Calculated properties

Formula & Space group & Case & Functional & Remark & Surface formation energy [J m⁻²] \\
\hline
Sc2CoCuSn2 & P3m1 & (0001) surface & r²SCAN+rVV10 & - & 1.55 \\
(130) Hf$_3$Y$_3$LaN$_8$ surface & Cmc2$_1$ & - & r²SCAN & - & 1.28 \\
(01$\bar{1}$5) Zn$_2$Th$_2$Te surface & R$\bar{3}$m & - & r²SCAN+rVV10 & - & 1.19 \\
(100) NbGaSr$_2$O$_6$ surface & I4/m & 8.3 Å thin film & GGA-PBEsol & - & 1.26 \\
(310) Ga$_4$Sb$_3$As surface & P$\bar{4}$3m & - & r²SCAN+rVV10 & - & 0.78 \\
(0001) Au$_2$Nb surface & P6/mmm & a half layer of Nb termination above 2 Au & r²SCAN & - & 1.63 \\
(110) AlSc$_2$Y surface & P4mm & 7.0 Å thin film & LDA & doubtful: it includes the strain energy of another functional's geometry & 1.34 \\
Si2BP & R3m & (01-12) surface & r²SCAN & - & 1.04 \\
(010) Zr$_3$Se$_4$ surface & Cmmm & - & r²SCAN & - & 0.42 \\
(0001) Mo$_2$Tl$_3$LiO$_8$ surface & P6$_3$mc & - & r²SCAN & - & 0.26 \\
(010) Ta$_3$TiLiN$_5$ surface & Pmm2 & - & r²SCAN & - & 2.38 \\
(10$\bar{1}$0) GaHf$_2$C surface & P6$_3$/mmc & - & r²SCAN & - & 1.96 \\